Simulation summary

MnMgB2O5 (space group P-1) was studied in r²SCAN+U, where its average phonon frequency of the Mg atoms equals 316 cm^-1, its average phonon frequency of the Mn atoms equals 193 cm^-1, its average phonon frequency of the B atoms equals 903 cm^-1 and its average phonon frequency of the O atoms equals 513 cm^-1.
RbFrO2 (space group C2/c) was studied in r²SCAN+rVV10, where its effective mass of electrons equals 0.95 m_0.
BeSiN2(010) deposited on BAs(110) was studied in r²SCAN+rVV10, where its work of separation (WoS) equals 1.57 J m⁻², its closest atomic contact across the interface equals 1.56 Å and its dipole-induced potential shift at the interface equals -0.601 eV.
Within r2SCAN, TiMnPt2 (space group Pmmm) is found to have a total magnetic moment per atom of 0.00 μ_B/atom.
SbRh3 (space group Pm-3m) (biaxially strained by -1.2% in the (001) plane) was studied in r2SCAN, where its frequency of the lowest Γ-point optical mode (negative values denote imaginary frequencies) equals 114.9 cm^-1.
Within r²SCAN+rVV10, R-3m TlSbTe2(01-12) on F-43m InP(110) is found to have a work of separation (WoS) of 0.492 J m⁻², a closest atomic contact across the interface of 2.50 Å and a dipole-induced potential shift at the interface of 0.0221 eV.
The (100) surface of La2MgCu2 (space group P4/mbm) (ending in half a plane of Mg over Cu) was studied in r2SCAN, where its E_vac − EF equals 3.29 eV.
Within r2SCAN, Zr5N6 (space group C2/m) is found to have an elastic constant C46 of 9.9 GPa.
In4GaAs3Sb2 (space group R3m) was studied in PET-OMat-S (machine-learned potential), where its frequency of the lowest Γ-point optical mode (negative values denote imaginary frequencies) equals 25.61 cm^-1.
Zn2Mg2Ba (space group C2/m) was studied in r2SCAN, where its NN Zn–Zn separation equals 2.60 Å, its shortest Mg–Zn distance equals 2.77 Å and its shortest Ba–Zn distance equals 3.39 Å.
Within PBEsol, ScPtPdIn (space group F-43m) is found to have a bulk modulus K of 150 GPa.
SnY6Te3Se2 (space group C2/m) was studied in r²SCAN+rVV10, where its unscreened plasma energy of the conduction electrons equals 3.68 eV, its minimum principal-axis bare plasma energy ħω_p,min equals 3.07 eV, its lowest bulk plasmon energy equals 16.08 eV, its fraction of incident sunlight absorbed by an opaque specimen equals 55 %, its daylight transmission at 10 nm thickness equals 51 % and its width of the hyperbolic region equals 0.00 eV.
N on the O site in Cu2CaO4 (space group I41/a) (chemical potential limit: equilibrium with host decomposition phases) was studied in r²SCAN with HSE06 band edges, where its defect formation energy at mid-gap equals 3.96 eV.
GaRh3La4 (space group Pmm2) was studied in r2SCAN, where its interband contribution to ε2 at 3 eV equals 15 and its interband contribution to ε2 at 5 eV equals 7.2.
CrCu6O8Cl (space group Fm-3m) was studied in r²SCAN+U (remark: without scattering by electrons or spins; metallic, and in good metals electrons carry most of the heat; the lattice part leaves out scattering by electrons, so may be too high), where its a-axis lattice thermal conductivity κ_lat at 300 K (r2SCAN+U, phonon BTE) equals 9.03 W/mK, its r2SCAN+U phonon thermal conductivity in the b direction at 300 K from the Boltzmann transport equation equals 9.03 W/mK, its r²SCAN+U Boltzmann transport lattice thermal conductivity κ_lat along [001] at 300 K equals 9.03 W/mK, its phonon thermal conductivity κph in the direction where it is highest, from the Boltzmann equation with r2SCAN+U at 300 K equals 9.03 W/mK and its average lattice thermal conductivity of the isotopically pure crystal at 300 K (BTE, r2SCAN+U) equals 9.46 W/mK.
zirconium-copper amorphous alloy (64 at.% Zr and 36 at.% Cu) was studied in r2SCAN (remark: a learned potential made the glass), where its harmonic lattice specific heat CV at 100 K equals 0.219 J/g·K, its harmonic lattice specific heat CV at 150 K equals 0.261 J/g·K, its harmonic lattice specific heat CV at 200 K equals 0.280 J/g·K, its harmonic lattice specific heat CV at 250 K equals 0.289 J/g·K, its harmonic lattice specific heat CV at 300 K equals 0.294 J/g·K and its harmonic lattice specific heat CV at 400 K equals 0.300 J/g·K.
Within r2SCAN, AlTi6Ge (space group P-6m2) is found to have a bulk modulus K of 128 GPa.
La4As2PSe (space group P2/m) was studied in r²SCAN+rVV10, where its average Bader volume per La atom equals 22.9 Å³, its average Bader volume per As atom equals 35.0 Å³, its average Bader volume per P atom equals 33.7 Å³ and its average Bader volume per Se atom equals 33.5 Å³.
Rh5CuGa4 (space group P4/mmm) was studied in PET-OMat-S (machine-learned potential), where its Hill-averaged shear modulus GH equals 71.38 GPa, its polycrystalline Young's modulus (Hill) equals 188.9 GPa, its elastic stiffness constant C11 equals 260.7 GPa, its elastic stiffness constant C12 equals 142.8 GPa, its elastic stiffness constant C13 equals 133.0 GPa and its elastic stiffness constant C33 equals 267.9 GPa.
Within r2SCAN, Ti2MnLi3S6 (space group C2/m) is found to have an electron effective mass in a direction tilted 2 degrees from the a axis of 0.63 m_0, an electron effective mass along [010] of 2.1 m_0 and an electron effective mass at 2° from the normal to the ab plane of 11 m_0.
Within r2SCAN, W2UK2O10 (space group Pnma) is found to have an effective mass of electrons of 11.00 m_0.
The (103) surface of β-BaZn2As2 (space group I4/mmm) (ending in Zn over As) was studied in r2SCAN, where its surface formation energy equals 0.46 J m⁻².
CuMgAs (space group P63mc) was studied in r2SCAN, where its frequency of the lowest Γ-point optical mode (negative values denote imaginary frequencies) equals 34.02 cm^-1.
Within r2SCAN, ZnCuLa2O6 (space group R-3) is found to have an electric field gradient (EFG) Vzz at lanthanum nuclei of 6.52 ×10²¹ V/m², an electric field gradient asymmetry η at the lanthanum nucleus of 0.00, a magnitude of the La quadrupole coupling constant of 32.5 MHz, a highest ν_NQR(La) of 6.95 MHz, an electric field gradient (EFG) Vzz at copper nuclei of -0.22 ×10²¹ V/m² and an electric field gradient asymmetry η at the copper nucleus of 0.00.